Computed values

Task: estimate the PBEsol result for Sm3SnC in Pm-3m.
Answer: volume of the conventional unit cell 121.9 Å³ and number of formula units Z 1